We ran PBEsol on tetragonal ZrHf2GeO8 (space group I-4, no. 82) and found that its mean electronic dielectric constant ε∞ is 5.047, its n∞ (orientational average) is 2.247 and its extraordinary minus ordinary refractive index is -0.091.
When triclinic Ga2ZnS2Te2 (space group P1, no. 1) is calculated with r²SCAN+D3(BJ)-ATM, the mean electronic dielectric constant ε∞ is 7.314 and the n∞ (orientational average) is 2.704.
We ran PBEsol on monoclinic CdAg2SiS3Te (space group Cm, no. 8) (remark: doubtful) and found that its mean electronic dielectric constant ε∞ is 8.115 and its n∞ (orientational average) is 2.849.
We ran PBEsol on cubic RbPN2 (space group Fd-3m, no. 227) and found that its mean electronic dielectric constant ε∞ is 4.569, its n∞ (orientational average) is 2.138 and its extraordinary minus ordinary refractive index is 0.000.
We ran PBEsol on orthorhombic InSc2Y2N5 (space group Immm, no. 71) (remark: doubtful) and found that its mean electronic dielectric constant ε∞ is 10.50 and its n∞ (orientational average) is 3.241.
We ran GAM on CaZn2TeO6 (space group R3) and found that its mean electronic dielectric constant ε∞ is 3.865, its n∞ (orientational average) is 1.966 and its extraordinary minus ordinary refractive index is -0.034.
We ran PBEsol on triclinic AuPbF5 (space group P-1, no. 2) (remark: doubtful) and found that its mean electronic dielectric constant ε∞ is 3.709 and its n∞ (orientational average) is 1.926.
We ran PBEsol on monoclinic K2S2O5 (space group P21/m, no. 11) and found that its mean electronic dielectric constant ε∞ is 2.490 and its n∞ (orientational average) is 1.578.
We ran PBEsol on rhombohedral ZnK4Sb2 (space group R-3m, no. 166) (+1% biaxial strain in the (10-10) plane) (remark: doubtful) and found that its mean electronic dielectric constant ε∞ is 5.309 and its n∞ (orientational average) is 2.304.
When monoclinic Pb4CdMgS2Se4 (space group Cm, no. 8) is calculated with r2SCAN, the mean electronic dielectric constant ε∞ is 10.40 and the n∞ (orientational average) is 3.225.
We ran r2SCAN on tetragonal W2SrBaO8 (space group I-4m2, no. 119) and found that its mean electronic dielectric constant ε∞ is 2.911, its n∞ (orientational average) is 1.706 and its extraordinary minus ordinary refractive index is 0.089.
When Sn2SiGeN4 (space group Cm) is calculated with PBEsol, the mean electronic dielectric constant ε∞ is 10.13 and the n∞ (orientational average) is 3.182.
We ran PBEsol on monoclinic B5P2AsSb2 (space group C2, no. 5) and found that its mean electronic dielectric constant ε∞ is 10.89 and its n∞ (orientational average) is 3.300.
When orthorhombic TiAg2Rb2Se4 (space group C222, no. 21) is calculated with PBEsol, the mean electronic dielectric constant ε∞ is 5.735 and the n∞ (orientational average) is 2.395.
We ran PBEsol on tetragonal HgRb2GeSe4 (space group I-4, no. 82) (remark: doubtful) and found that its mean electronic dielectric constant ε∞ is 6.295 and its n∞ (orientational average) is 2.509.
We ran PBEsol on monoclinic PbSnBaO3 (space group Cc, no. 9) and found that its mean electronic dielectric constant ε∞ is 5.954 and its n∞ (orientational average) is 2.440.
We ran r²SCAN+D3(BJ) on orthorhombic As2ZrO5 (space group Cmc21, no. 36) and found that its mean electronic dielectric constant ε∞ is 3.955 and its n∞ (orientational average) is 1.989.
When rhombohedral CaRaSeTe (space group R3m, no. 160) is calculated with PBEsol, the mean electronic dielectric constant ε∞ is 6.242, the n∞ (orientational average) is 2.498 and the extraordinary minus ordinary refractive index is 0.036.
When tetragonal Cs2GeF2Cl4 (space group I4/mmm, no. 139) (+2% biaxial strain in the (001) plane) is calculated with r²SCAN+D3(BJ)-ATM, the mean electronic dielectric constant ε∞ is 2.404, the n∞ (orientational average) is 1.550 and the extraordinary minus ordinary refractive index is -0.058.
We ran PBEsol on trigonal Zn2NaKP2 (space group P-3m1, no. 164) (remark: doubtful) and found that its mean electronic dielectric constant ε∞ is 8.714 and its n∞ (orientational average) is 2.952.
When cubic RuLuRbH6 (space group F-43m, no. 216) is calculated with r²SCAN+D3(BJ)-ATM, the mean electronic dielectric constant ε∞ is 4.922, the n∞ (orientational average) is 2.219 and the extraordinary minus ordinary refractive index is 0.000.
We ran PBEsol on rhombohedral MgCaSrN6C6O6 (space group R3, no. 146) and found that its mean electronic dielectric constant ε∞ is 3.511, its n∞ (orientational average) is 1.874 and its extraordinary minus ordinary refractive index is -0.331.
We ran PBEsol+U on trigonal TiZnN2 (space group P3m1, no. 156) and found that its mean electronic dielectric constant ε∞ is 11.85 and its n∞ (orientational average) is 3.442.
We ran PBEsol on RbKSe5 (space group Cm) (remark: doubtful) and found that its mean electronic dielectric constant ε∞ is 10.46 and its n∞ (orientational average) is 3.234.